| Crystal | Space group | Method | Result |
|---|---|---|---|
| triclinic C13H14Cl2SiZr | P-1, triclinic | r²SCAN+rVV10 | energy above hull (E_hull) 156 meV per atom; E_coh per atom 4.95 eV/atom; mass per unit volume 1.80 g cm⁻³ |
| CdIn2I2Br2 | C2/m | r²SCAN+rVV10 | energy above hull (E_hull) 46 meV per atom; E_coh per atom 2.49 eV/atom; mass per unit volume 5.12 g cm⁻³; formation energy with SOC -0.690 eV/atom |
| orthorhombic HTeO3 | Pna21, orthorhombic | r²SCAN+rVV10 | energy above hull (E_hull) 0.0 meV per atom; E_coh per atom 3.77 eV/atom; mass per unit volume 5.15 g cm⁻³; formation energy with SOC -1.075 eV/atom |
| cubic LiTl2AsF6 | Fm-3m, cubic | DFT (r2SCAN) | energy above hull (E_hull) 89 meV per atom; E_coh per atom 3.61 eV/atom; mass per unit volume 6.82 g cm⁻³; formation energy with SOC -2.184 eV/atom |
| Rb2SrHgCl6 | P21/c | r²SCAN+rVV10 | energy above hull (E_hull) 42 meV per atom; E_coh per atom 3.27 eV/atom; mass per unit volume 3.69 g cm⁻³; formation energy with SOC -2.039 eV/atom |
| orthorhombic Rb2MnCrS4 | Fddd, orthorhombic | r²SCAN+rVV10 | energy above hull (E_hull) 49 meV per atom; E_coh per atom 3.82 eV/atom; mass per unit volume 3.11 g cm⁻³ |
| orthorhombic PbCu2(SeO3)2Br2 | Cmcm, orthorhombic | DFT (r2SCAN) | energy above hull (E_hull) 0.0 meV per atom; E_coh per atom 3.58 eV/atom; mass per unit volume 5.35 g cm⁻³; formation energy with SOC -0.829 eV/atom |
| rhombohedral CdSeF6 | R-3, rhombohedral | DFT (r2SCAN) | energy above hull (E_hull) 121 meV per atom; E_coh per atom 3.05 eV/atom; mass per unit volume 4.37 g cm⁻³ |
| monoclinic GaHfCl5 | C2/c, monoclinic | r²SCAN+rVV10 | energy above hull (E_hull) 98 meV per atom; E_coh per atom 4.05 eV/atom; mass per unit volume 3.56 g cm⁻³; formation energy with SOC -1.719 eV/atom |
| orthorhombic Sr2CuUS5 | Cmc21, orthorhombic | DFT (r2SCAN) | energy above hull (E_hull) 0.0 meV per atom; E_coh per atom 4.87 eV/atom; mass per unit volume 4.97 g cm⁻³; formation energy with SOC -1.800 eV/atom |
| Cs3AcPu2Te6 | C2/m | r²SCAN+rVV10 | energy above hull (E_hull) 4 meV per atom; E_coh per atom 3.95 eV/atom; mass per unit volume 6.13 g cm⁻³; formation energy with SOC -1.546 eV/atom |
| orthorhombic Na2HgNiF7 | Imma, orthorhombic | r²SCAN+U | energy above hull (E_hull) 0.0 meV per atom; mass per unit volume 5.06 g cm⁻³; formation energy with SOC -2.264 eV/atom |